DFT results

## cubic AlN4Sc3 in Pm-3m
MACE-MPA-0 (machine-learned potential) results
unit cell volume: 87.03 Å³
number of formula units Z: 1